Calculated properties

Formula & Space group & Theory & Result \\
\hline
FrCrV2O7 & P2/c, no. 13 & r2SCAN+U & cell volume (Z = 2) 301.6 Å³ \\
LiBC & P6_3/mmc, no. 194 & MACE-MPA-0 (machine-learned potential) & cell volume 46.03 Å³; number of formula units Z 2 \\